First-principles data

* Heusler Ni2VSn (Fm-3m): MS2 spin magnetic moment μS on the vanadium atom 0.91 Bohr magnetons